BeAlSiO5H (P2_1/c) / r2SCAN meta-GGA / volume of the unit cell: 311.8 Å³ / number of atoms in the cell: 36
GaFeRbF6 (P312) / HSE06 hybrid DFT / volume of the unit cell (Z = 1): 152.8 Å³
Y2Pt4CuP3 (P-4m2) / r2SCAN meta-GGA / volume of the unit cell (Z = 1): 169.0 Å³
Cu3TaTe2Se2 (Cmm2) / r²SCAN+rVV10 / volume of the unit cell: 383.0 Å³ / number of atoms in the cell: 16
diamond-cubic germanium (Fd-3m) / PET-OMat-S (machine-learned potential) / volume of the unit cell (8 atoms): 191.9 Å³
MgGa4O7 (C2/c) / MACE-MPA-0+D3(BJ) (machine-learned potential) / volume of the unit cell: 598.4 Å³ / number of atoms in the cell: 48
ZrAuAg (I4mm) / r2SCAN meta-GGA / volume of the unit cell: 112.6 Å³ / number of formula units Z: 2
ZnHg6S7 (I-4m2) / Stillinger-Weber (force field) / volume of the unit cell: 679.9 Å³ / number of formula units Z: 2